DFT-r2SCAN gives Rb2NaRhH6 in P-3m1, trigonal a unit cell volume (10 atoms) of 178.3 Å³.
vdW-DF2 gives HfPI in P3m1 a volume of the conventional unit cell of 91.84 Å³ and a number of atoms in the cell of 3.
DFT-r2SCAN predicts that NaGaCr2O8 in C2/m, monoclinic has a cell volume V (24 atoms) of 315.0 Å³.
DFT-HSE06 gives Pd3In in R-3m, rhombohedral a cell volume V (hexagonal axes, Z = 3) of 192.6 Å³.
DFT-r2SCAN gives BaBi2O4 in Cmme, orthorhombic a conventional cell volume of 528.1 Å³, a number of atoms in the cell of 28 and a volume per atom of 18.86 Å³.
DFT-r2SCAN gives SrAgNbO4 in Cmc21, orthorhombic a unit cell volume (Z = 4) of 388.9 Å³ and a volume per atom of 13.89 Å³.
DFT-PBEsol predicts that ordered PdGeSe0.25S0.75 in P1, triclinic has a unit cell volume (12 atoms) of 205.8 Å³.
SCAN0 gives CdMg3O4 in P-4m2 a cell volume V of 100.8 Å³ and a number of formula units Z of 1.
DFT-r2SCAN predicts that SrMg3Pt2 in C2/m has a unit cell volume (Z = 6) of 779.4 Å³.
DFT-PBEsol predicts that Ta2CrC3 in Immm, orthorhombic has a unit cell volume of 124.0 Å³ and a number of atoms in the cell of 12.
MACE-MPA-0 (machine-learned potential) gives YCoIn5 in P4/mmm, tetragonal a cell volume V of 159.0 Å³ and a number of formula units Z of 1.
PET-MAD-S 1.6 (machine-learned potential) gives FeRu3Ga12 in Amm2, orthorhombic a conventional cell volume (32 atoms) of 546.0 Å³.
DFT-PBEsol gives AgAsO2 in C2, monoclinic a unit-cell volume (16 atoms) of 259.4 Å³.
PBE+D3 predicts that tetragonal EuVO4 in I41/amd, tetragonal has a conventional cell volume of 337.7 Å³ and a number of atoms in the cell of 24.
PET-OMat-S (machine-learned potential) predicts that WTiAl10 in P312 has a unit cell volume of 189.4 Å³ and a number of atoms in the cell of 12.
DFT-r2SCAN gives Fe3ZnC in R-3m, rhombohedral a unit-cell volume (hexagonal axes, Z = 3) of 169.9 Å³.
r²SCAN+D3(BJ) predicts that ordered Sb2S1.5Te1.5 in P2/m, monoclinic has a unit-cell volume of 284.8 Å³, a number of atoms in the cell of 10 and a volume per atom of 28.48 Å³.
BEEF-vdW gives LiVTe2 in P63/mmc a cell volume (8 atoms) of 175.3 Å³ and a volume per atom of 21.91 Å³.
DFT-r2SCAN gives Hf3Mn2Ga6 in Pmmn, orthorhombic a unit cell volume of 363.0 Å³, a number of formula units Z of 2 and a volume per atom of 16.50 Å³.
PET-MAD-S 1.6 (machine-learned potential) gives Cu4TiGeS6 in Cm, monoclinic a conventional cell volume of 441.5 Å³, a number of atoms in the cell of 24 and a volume per atom of 18.39 Å³.
DFT-PBEsol predicts that Cs2TlMnH6 in Fm-3m has a unit-cell volume of 655.9 Å³ and a number of formula units Z of 4.
DFT-r2SCAN gives Nb11VSi11B in Amm2, orthorhombic a unit cell volume (48 atoms) of 713.3 Å³.
r²SCAN0+SOC predicts that BaSr3Sb2O in I4mm, tetragonal has a conventional cell volume of 445.6 Å³ and a number of atoms in the cell of 14.
DFT-r2SCAN gives 2H-LiNbS2 in P63/mmc a unit cell volume of 126.9 Å³, a number of atoms in the cell of 8 and a volume per atom of 15.86 Å³.